compound & symmetry & case & theory & result & measured \\
\hline
cubic cesium aluminate & Fd-3m, No. 227 & - & DFT-HSE06 & computed direct band gap 6.15 eV; crystallographic density D$_{x}$ 4.75 g/cm³; E$_{compound}$ − E$_{competing}$ phases -148 meV atom⁻¹ & - \\
rhombohedral YSc(OH)$_{6}$ & R-3, No. 148 & - & DFT-r2SCAN & ε$_{∞}$ (r2SCAN) 2.95 & - \\
tetragonal Ag$_{4}$GeS$_{4}$ & P-42$_{1}$c, No. 114 & - & DFT-PBE & crystallographic density D$_{x}$ 5.77 g/cm³; E$_{compound}$ − E$_{competing}$ phases 45 meV atom⁻¹; cohesive energy (E$_{coh}$) 3.03 eV per atom & - \\
alpha-thallium metal & - & at 0.5 GPa & DFT-PBEsol & θ$_{D}$ from the mean sound velocity 82.17 K & Tl (P63/mmc) at ambient pressure: Debye temperature = 96 K (298 K, calorimetric, room temperature fit) \\